Computed values

Within r2SCAN meta-GGA, RbAl(SeO4)2 [P-1] is found to have a total spin moment of 0.00 μB per formula unit.
Within r2SCAN meta-GGA, MgHf18N12S15 [Cm] (remark: the magnetic order is undecided) is found to have a total spin moment of 1.90 μB per formula unit.